r2SCAN gives CdMgScY [F$\bar{4}$3m, #216] a volumetric mass density of 4.58 g cm⁻³, a signed distance to the hull of all other phases (positive above) of 18 meV per atom, a cohesive energy of 2.94 eV per atom and a DOS at the Fermi level of 0.92 per eV per atom.